NiRu2Ga3 (space group P4/mmm) was studied in DFT (r2SCAN), where its modulus of elasticity in shear equals 94.7 GPa, its modulus of elasticity equals 246 GPa, its transverse contraction ratio equals 0.30, its mass density equals 9.99 g/cm³, its inverse volume compressibility equals 205 GPa and its elastic anisotropy index Aᵁ equals 0.09.
Within r²SCAN + SOC, BiScO<sub>4</sub> (space group Cmmm) (remark: The undoped crystal's own electrons and holes change the coefficient by 10 μV/K or more up to 10¹⁹ per cm³ at 900 K, and the second set's often at heavier doping and lower temperature too. Those values, of which some even have their sign reversed, hang on the gap, and on giving electrons and holes the same relaxation time. r2SCAN usually makes a gap too narrow. HSE06 gives these bands a gap of 1.80 eV) is found to have a S (undoped, 600 K) of -515 uV/K and a S (undoped, 900 K) of -363 uV/K.
Pu<sub>3</sub>SnC (space group Pm-3m) was studied in DFT (r2SCAN), where its number of 6d electrons per plutonium atom in filled states equals 2.1, its number of 5f electrons per plutonium atom in filled states equals 5.3, its occupied Pu 5f band center relative to the Fermi level equals -1.28 eV, its number of 5s electrons per tin atom in filled states equals 1.1, its occupied Sn 5s band center relative to the Fermi level equals -7.33 eV and its number of 5p electrons per tin atom in filled states equals 2.6.
Within hybrid DFT (HSE06), a Bi<sub>Lu</sub> center in LuBi(BO<sub>3</sub>)<sub>2</sub> (space group R-3) is found to have an ε(4-/0) − E<sub>v</sub> of 3.87 eV and an E<sub>c</sub> − ε(4-/0) of 1.38 eV.
SrMn<sub>2</sub>Sb<sub>2</sub> (space group P-3m1) (+1% (0001) biaxial strain) was studied in HISS (remark: not the ground state; doubtful: it relaxed to a cell whose proportions differ from the given one's by over 8%), where its V/N equals 30.1 Å³ per atom.
CuMn<sub>3</sub>Ag<sub>2</sub> (space group Pm) was studied in PBEsol+DMFT, where its largest persistent d-electron local moment in the paramagnet equals 3.624 μB and its max. d-shell μ<sub>inst</sub> equals 3.745 μB.
Y<sub>3</sub>Pd<sub>2</sub>Sn<sub>3</sub> (space group P-62m) was studied in DFT (r2SCAN), where its density of states at the Fermi level equals 0.46 per eV per atom.
β-dipotassium ditelluride (space group P6<sub>3</sub>/mmc) was studied in r²SCAN + SOC (remark: The undoped crystal's own electrons and holes change the coefficient by 10 μV/K or more up to 10¹⁹ per cm³ at 900 K, and the second set's often at heavier doping and lower temperature too. Those values hang on the gap, and on giving electrons and holes the same relaxation time. r2SCAN usually makes a gap too narrow. HSE06 gives these bands a gap of 1.19 eV), where its undoped conductivity σ along lattice vector a divided by scattering time τ at 600 K equals 0.0020 ×10¹⁸ per Ω m s, its undoped conductivity σ along lattice vector a divided by scattering time τ at 900 K equals 0.036 ×10¹⁸ per Ω m s and its σ<sub>cc</sub>/τ at zero doping and T = 600 K equals 0.0032 ×10¹⁸ per Ω m s.